With r²SCAN, we obtain for tetragonal SrScGa (P4/nmm, No. 129) a Sc quadrupolar coupling constant C$_{Q}$ (absolute value) of 12.1 MHz, a highest Sc NQR frequency of 2.60 MHz, an electric field gradient V$_{zz}$ at Ga of -4.57 ×10²¹ V/m², a quadrupole asymmetry parameter for gallium of 0.00, a Ga quadrupolar coupling constant C$_{Q}$ (absolute value) of 18.9 MHz and a highest Ga NQR frequency of 9.46 MHz.